Mg3WO6 (R-3), temperature: 300, grain: 20 by r2SCAN+U → lattice thermal conductivity in its best direction at 300 K by the Boltzmann equation in r2SCAN+U 3.81 W/(m K), mean lattice thermal conductivity with one isotope of each element at 300 K by the Boltzmann equation in r2SCAN+U 3.68 W/(m K), share of the heat-carrying phonons' scattering that is by four-phonon collisions at 300 K by the Boltzmann equation in r2SCAN+U 8.2 %, free path beyond which half of the heat is carried at 300 K by the Boltzmann equation in r2SCAN+U 29.2 nm, lattice thermal conductivity along a at 300 K by the Boltzmann equation in r2SCAN+U 3.81 W/(m K), lattice thermal conductivity along b at 300 K by the Boltzmann equation in r2SCAN+U 3.81 W/(m K)
Fe₃Ge₂O₈ (Pnnm), temperature: 300 by r2SCAN+U (remark: without scattering by spins) → lattice thermal conductivity in its best direction at 300 K by the Boltzmann equation in r2SCAN+U 16.81 W/(m K), mean lattice thermal conductivity with one isotope of each element at 300 K by the Boltzmann equation in r2SCAN+U 8.16 W/(m K), lattice thermal conductivity along a at 300 K by the Boltzmann equation in r2SCAN+U 3.51 W/(m K), lattice thermal conductivity along b at 300 K by the Boltzmann equation in r2SCAN+U 3.84 W/(m K), lattice thermal conductivity along c at 300 K by the Boltzmann equation in r2SCAN+U 16.81 W/(m K)